DFT results

We ran BEEF-vdW on Hf3Si (Cmcm, No. 63) and found that its formation enthalpy is -0.25 eV/atom.

We ran HSEsol on Mg8InTe6Se3 (P1, No. 1) and found that its volume is 30.9 Å3/atom.

When ScHfAl4 (F-43m, No. 216) is calculated with DFT-HSE06 (remark: without LO-TO splitting), the highest phonon wavenumber at q = 0 (without LO–TO splitting) is 486 1/cm.

When CaAl2TiO6 (R-3) is calculated with DFT-PBEsol, the min. optical phonon freq. at Γ (imag. as negative) is 141.8 1/cm, the mean electronic dielectric constant ε_∞ is 3.742, the mean phonon thermal conductivity κ_ph at a temperature of 300 K is 7.977 W/mK, the κ_lat ⊥ c at room temperature is 9.810 W/mK, the average lattice thermal conductivity of the isotopically pure crystal at room temperature is 8.026 W/mK and the static refractive index n(0) averaged over directions is 1.934.

When BaCaZnAs2 (Cmc21) is calculated with r2SCAN+rVV10, the vibrational free energy at 50 K is 25 meV/atom, the vibrational free energy at 100 K is 20 meV/atom, the vibrational free energy at 200 K is -3 meV/atom, the vibrational free energy at 298 K is -37 meV/atom, the vibrational free energy at 600 K is -186 meV/atom and the vibrational free energy at 1000 K is -443 meV/atom.

When Dy2ScInO (P4/mmm, No. 123) is calculated with HSEsol, the near-E_F spin polarization is -12.06 % and the maximum site-projected spin moment is 5.064 Bohr magnetons.

When SrPtSn2Ge (I4mm, No. 107) is calculated with DFT-r2SCAN, the shear modulus is 32.3 GPa, the E-modulus is 84.6 GPa, the Poisson's ratio σ is 0.31, the D_calc is 8.14 g/cm^3, the bulk modulus of elasticity is 74.8 GPa and the universal anisotropy factor A_U is 0.06.

We ran PET-OMAD-S (machine-learned potential) on Cu2Sc2Se2TeS (P1, No. 1) and found that its min. optical phonon freq. at Γ (imag. as negative) is 64.06 1/cm.

When RhIn2 (Fm-3m, No. 225) is calculated with DFT-HSE06 (remark: without LO-TO splitting), the highest phonon wavenumber at q = 0 (without LO–TO splitting) is 163 1/cm.

We ran DFT-r2SCAN on YSc2RhIn3Ge2 (Amm2, No. 38) and found that its Y 4d orbital occupancy per atom is 2.2, its yttrium 4d band centre (filled states only, Fermi level at zero) is -2.78 eV, its Sc 3d orbital occupancy per atom is 1.8, its scandium 3d band centre (filled states only, Fermi level at zero) is -2.10 eV, its Rh 4d orbital occupancy per atom is 8.4 and its rhodium 4d band centre (filled states only, Fermi level at zero) is -2.85 eV.

When Y2ScZrAs4 (P2/m, No. 10) is calculated with DFT-r2SCAN, the average atomic basin volume of yttrium from Bader analysis is 15.3 Å^3, the average atomic basin volume of scandium from Bader analysis is 11.3 Å^3, the average atomic basin volume of zirconium from Bader analysis is 14.7 Å^3 and the average atomic basin volume of arsenic from Bader analysis is 30.6 Å^3.

We ran DFT-r2SCAN on Bi2MgS4 (C2/m, No. 12) and found that its specific heat c_v at 298 K is 0.285 J/(g K).

When silver at an interstitial site in Zr16.67Si16.67O66.67 glass (mean across sites) is calculated with DFT-HSE06 (remark: this method failed its lab check; a learned potential made the glass), the U_eff = E(q+1) + E(q−1) − 2E(q) at q = +1 is 4.26 eV and the U_eff = E(q+1) + E(q−1) − 2E(q) at q = 0 is -0.20 eV.

When free carriers (electrons) in Pb2(HF2)(PF6)F2 (P-1, No. 2) is calculated with r2SCAN + SOC, the absolute Seebeck coefficient S(T = 600 K) at doping level N = 1e+18 cm⁻³ is -784 μV/K, the absolute Seebeck coefficient S(T = 600 K) at doping level N = 1e+19 cm⁻³ is -586 μV/K, the absolute Seebeck coefficient S(T = 600 K) at doping level N = 1e+20 cm⁻³ is -388 μV/K and the absolute Seebeck coefficient S(T = 600 K) at doping level N = 1e+21 cm⁻³ is -189 μV/K.

When the interface between In(101) and Mo-terminated SrMoO3(001) is calculated with r2SCAN+rVV10, the separation work is 1.14 J/m2, the work of adhesion W_ad (at most 2γ_metal) is 1.03 J/m2, the equilibrium contact angle is 0 degrees and the interlayer distance at the interface is 2.47 Å.

When V6CN2 (P312, No. 149) is calculated with r2SCAN+rVV10, the D_calc is 6.13 g/cm^3, the E_compound − E_competing phases is -5 meV/atom, the cohesive energy is 6.18 eV/atom and the DOS at E_F is 0.46 per eV per atom.

We ran DFT-HSE06 on ordered PbS0.4Se0.6 (I4/mmm, No. 139) (+1.5% equibiaxial strain in (001)) and found that its unit cell dimension a is 4.376 Å, its unit cell dimension c is 30.33 Å, its D_calc is 7.645 g/cm^3, its average nearest-neighbour interatomic distance is 3.001 Å, its minimum first-shell coordination distance d_min of Pb is 2.930 Å and its maximum first-shell bond length around lead is 3.103 Å.

When Y2RhCuAl4 (Amm2) is calculated with DFT-r2SCAN, the CIELAB lightness L* is 78, the CIE 1976 a* coordinate is -1, the yellowness (b*) is 4 and the C* is 4.

When CsCN (Pmmn, No. 59) is calculated with optB88-vdW (remark: without LO-TO splitting), the highest phonon wavenumber at q = 0 (without LO–TO splitting) is 2077 1/cm.

We ran DFT-r2SCAN on InAlN2 (Pmc21) and found that its square of the largest thickness-shear coupling factor k is 5.6 %, its maximum e_31,f is 0.99 C/m² and its max. energy harvesting FoM is 9.7 GPa.

When Li2CuSbS4 (Pc, No. 7) (-2% equibiaxial strain in (001)) is calculated with DFT-r2SCAN, the strong optical absorption onset E_onset at 10 μm⁻¹ is 1.757 eV, the reflectance R at λ = 589 nm is 23.71 %, the index of refraction at 589 nm is 2.408, the extinction coefficient k at 589 nm is 1.005, the index of refraction at 193 nm is 2.525 and the extinction coefficient k at 193 nm is 1.721.

We ran DFT-r2SCAN on Nb4Ga2C (Fd-3m) and found that its Nb–C nearest-neighbor distance is 2.26 Å and its Nb–Ga nearest-neighbor distance is 2.66 Å.

We ran DFT-r2SCAN on CaPdTeO6 (P-31c, No. 163) and found that its root mean square atomic displacement (O, ∥ c, 298 K) is 0.089 Å and its rms vibrational amplitude of oxygen in a direction perpendicular to c at 298 K is 0.079 Å.

When rock-salt MgS (Fm-3m, No. 225) is calculated with DFT-r2SCAN, the per-axis rms displacement of Mg atoms from equilibrium at 0 K is 0.059 Å and the per-axis rms displacement of S atoms from equilibrium at 0 K is 0.050 Å.

When Sr3P2O2S6 (P-3m1, No. 164) is calculated with DFT-r2SCAN, the conduction-band effective mass is 0.54 m₀.

We ran DFT-r2SCAN on Cs2Hg3ZnF12 (R-3m, No. 166) and found that its volume is 19.1 Å3/atom.

When BiSe2(20-3) (C2/m, No. 12) is calculated with r2SCAN+rVV10 (remark: may be polar), the surface energy σ is 0.51 J/m2.

We ran HSE06 + SOC on free carriers (electrons) in Ag2VO2(AsO4) (P-1, No. 2) and found that its max. power factor/τ (T = 300 K) is 15 ×10¹⁰ W/(m K² s), its max. power factor/τ (T = 600 K) is 24 ×10¹⁰ W/(m K² s) and its max. power factor/τ (T = 900 K) is 28 ×10¹⁰ W/(m K² s).

When Rb24MgCd7I40 (I-4m2) is calculated with HSEsol, the formation enthalpy is -1.34 eV/atom.

When 49.3Y2O3–34.3TiO2–16.4SiO2 glass (mol%) is calculated with r2SCAN+rVV10 (remark: a learned potential made the glass), the material density is 4.698 g/cm^3, the E-modulus is 109.336 GPa, the mean cationic coordination number ⟨CN⟩ is 6.060, the mean bond distance is 2.180 Å and the energy of formation is -3.657 eV/atom.

We ran DFT-r2SCAN on a randomly substituted solid solution of GdGa0.25Al0.75O3 (Pnma, No. 62) and found that its formation enthalpy is -3.41 eV/atom.

We ran phonons at Γ and the response to a field (r2SCAN) on RbInTe2 (I4/mcm, No. 140) and found that its static dielectric constant used in AMSET is 9.5 and its ħω_po is 16 meV.